Calculated properties

| compound | space group | case | theory | incompressibility [GPa] |
|---|---|---|---|---|
| Cr5KTe8 | C2/m | - | r2SCAN+rVV10 | 39 |
| Ag4CdFe2SnO8 | C2/m | - | r²SCAN | 131 |
| Ti5HfC6 | P-3m1 | - | GGA-PBEsol | 262 |
| CdIn4P4Se | R3m | - | GGA-PBEsol | 63 |
| In4AuIrSr2 | Amm2 | - | r²SCAN | 55 |
| Ga2B2AsSb3 | R3m | - | MACE-MPA-0 (machine-learned potential) | 66 |
| C3H8NaO6P | P21/c | - | r2SCAN+rVV10 | 23 |
| SnRuMnNb | F-43m | - | r²SCAN | 173 |
| Fe2Y4Cd3 | P2/m | using the Mg3Y4Fe2 cell parameters | MACE-MPA-0 (machine-learned potential) | 42 |
| Au3B2 | R-3c | - | GGA-PBEsol | 178 |
| PtRh3Ca2Ge4 | P-4m2 | - | r²SCAN | 128 |
| ZrGe3 | Cmcm | - | r²SCAN | 108 |